Simulation summary

Na2InRhS4 (R-3m)
functional: r²SCANh
unit cell volume (hexagonal axes, 24 atoms): 457.0 Å³
volume per atom: 19.04 Å³

Sn5GeSiC3 (Cm)
functional: r2SCAN
unit cell volume: 404.5 Å³
number of atoms in the cell: 20

NaNH2 (Ama2)
functional: r²SCAN+rVV10
unit cell volume: 139.7 Å³
number of formula units Z: 4

LaMnAgSi2 (I-4m2)
functional: r2SCAN
unit cell volume: 193.0 Å³
number of formula units Z: 2
volume per atom: 19.30 Å³

Al2STe2 (I4_1md)
functional: AM05
unit cell volume: 687.3 Å³
number of atoms in the cell: 20

ZrGa2-type TiAl2
functional: r2SCAN
unit cell volume (Z = 4): 188.4 Å³

HfSiC2 (P6_3mc)
functional: SevenNet-0 (machine-learned potential)
unit cell volume (8 atoms): 102.5 Å³
volume per atom: 12.81 Å³

SrMgAg (P4/nmm)
functional: r2SCAN
unit cell volume: 171.5 Å³
number of atoms in the cell: 6

Pb2GaNbO6 (I4/m)
functional: HSE06
unit cell volume (Z = 2): 248.9 Å³

LaFe4As2 (P4_2/mnm)
functional: r2SCAN
unit cell volume: 228.1 Å³
number of formula units Z: 2

HfZrSiTa (Pm)
functional: PBEsol
unit cell volume (8 atoms): 149.7 Å³
volume per atom: 18.71 Å³

Sr2CdBi2 (Cmc2_1)
functional: SevenNet-l3i5+D3(BJ) (machine-learned potential)
remark: doubtful: it relaxed to a cell whose proportions differ from the given one's by over 8%
unit cell volume: 669.4 Å³
number of atoms in the cell: 20
volume per atom: 33.47 Å³